Computed values

Cd$_3$BeSe$_4$ (space group R3m, No. 160) by PET-OMat-S (machine-learned potential) → unit-cell volume (hexagonal axes, 24 atoms) 639.6 Å³
TiV$_5$Sn$_2$O$_2$ (space group Amm2, No. 38) by GGA-PBEsol → unit cell volume 271.9 Å³, number of formula units Z 2
CdZn$_4$Te$_5$ (space group I-4m2, No. 119) by vdW-DF-cx → volume of the conventional unit cell 606.2 Å³, number of atoms in the cell 20
aluminum by SCAN → cell volume (4 atoms) 64.46 Å³